Calculated properties

ordered Hf₀.₅Zr₀.₅O₂ (C2/m, no. 12) / GGA-PBEsol / lowest zone-center optical phonon frequency (negative if imaginary): 69.65 1/cm
Hf1 Mo1 S4 (P6̄m2, no. 187) / LDA / lowest zone-center optical phonon frequency (negative if imaginary): 28.85 1/cm